Computed values

When Mo2TaTe8Ti (Pmm2, #25) is calculated with rev-vdW-DF2, the N(E) within ~0.4 eV of EF is 0.688 states/eV per atom. When ScGe2 (C2/c) is calculated with DFT-HSE06, the N(E) within ~0.4 eV of EF is 0.322 states/eV per atom.